Ba1 Co2 Cs2 O6 (#12)
functional: r²SCAN+U
net magnetization: 0.0 μB/atom

Be2 O10 P3 Rb1 (#15)
functional: r²SCAN with spin–orbit coupling
magnitude of the valence-band spin splitting: 0.00 meV
valence-band spin-splitting strength αv: 0.00 eV Å
conduction-band spin splitting: 0.00 meV
CB spin-splitting coefficient α: 0.00 eV Å

Au8 In1 Si2 (#12)
functional: r²SCAN
electric field gradient Vzz at In: 20.8 ×10²¹ V/m²
(Vxx − Vyy)/Vzz at the In site: 0.08
absolute value of the nuclear quadrupole coupling constant of indium: 388 MHz
highest In NQR frequency: 64.6 MHz
electric field gradient Vzz at Si: -2.20 ×10²¹ V/m²
(Vxx − Vyy)/Vzz at the Si site: 0.95

pyrite copper disulfide, spin-orbit: if heavy
functional: linear response in r²SCAN
r2SCAN e-ph coupling parameter λ (incl. SOC correction, if any): 0.51